DFT results

Hf7Ge2O18 (space group P321) by DFT-HSE06 -> cell volume per atom 11.6 Å³/atom
YTh2S4 (space group P4/mmm) by DFT-r2SCAN -> cell volume per atom 25.3 Å³/atom